Calculated properties

Task: estimate the r2SCAN+D3(BJ)-ATM result for Pt2AuGa2 [P4/mbm].
Answer: unit cell volume 155.8 Å³, number of formula units Z 2 and volume per atom 15.58 Å³

Task: estimate the r2SCAN+U result for AgCo<sub>2</sub>O<sub>4</sub> [No. 8].
Answer: cell volume V (14 atoms) 164.2 Å³

Task: estimate the r2SCAN result for Ca<sub>4</sub>MgO<sub>6</sub>Sr [No. 12].
Answer: conventional cell volume (24 atoms) 329.3 Å³ and volume per atom 13.72 Å³

Task: estimate the PBE result for Bi<sub>2</sub>CsU<sub>2</sub> [No. 63].
Answer: cell volume V 774.2 Å³, number of formula units Z 4 and volume per atom 38.71 Å³

Q: What does r2SCAN give for Li<sub>2</sub>MgO<sub>4</sub>Ti [No. 5]?
A: The cell volume is 142.2 Å³, the number of formula units Z is 2 and the volume per atom is 8.890 Å³.

Task: estimate the MS1 result for CuF<sub>6</sub>K [No. 148].
Answer: volume of the unit cell (hexagonal axes, 24 atoms) 342.1 Å³

Task: estimate the r2SCAN result for Rh<sub>2</sub>Tc [No. 194].
Answer: unit cell volume 83.34 Å³ and number of atoms in the cell 6

Task: estimate the r2SCAN+rVV10 result for NpSe [Fm-3m].
Answer: volume of the unit cell (Z = 4) 203.6 Å³

Task: estimate the r2SCAN result for AlAu<sub>4</sub> [No. 83].
Answer: unit cell volume (Z = 1) 90.65 Å³ and volume per atom 18.13 Å³

Task: estimate the r2SCAN+rVV10 result for InS<sub>3</sub>Sc<sub>6</sub>Tl<sub>2</sub> [No. 12].
Answer: cell volume V 497.5 Å³ and number of atoms in the cell 24

Task: estimate the r2SCAN50+SOC result for AsBa<sub>2</sub>In<sub>2</sub>P<sub>3</sub>Sr [No. 8].
Answer: volume of the conventional unit cell 511.5 Å³ and number of atoms in the cell 18

Q: What does WC give for Ge<sub>4</sub>S<sub>5</sub>Zn [No. 139]?
A: The cell volume (Z = 2) is 379.3 Å³ and the volume per atom is 18.97 Å³.

Task: estimate the rVV10 result for C<sub>8</sub>H<sub>10</sub>N<sub>2</sub>Se<sub>6</sub> [No. 1].
Answer: cell volume (26 atoms) 357.2 Å³

Task: estimate the r2SCAN result for LiMgY<sub>2</sub> [No. 99].
Answer: unit cell volume (Z = 1) 109.1 Å³

Q: What does LDA give for Al<sub>3</sub>As<sub>4</sub>Cd<sub>4</sub>GaO<sub>4</sub> [No. 1]?
A: The unit cell volume is 293.5 Å³ and the number of formula units Z is 1.

Task: estimate the r2SCAN result for BBeC<sub>2</sub>Zr<sub>2</sub> [No. 166].
Answer: unit cell volume (hexagonal axes) 392.0 Å³, number of formula units Z 6 and volume per atom 10.89 Å³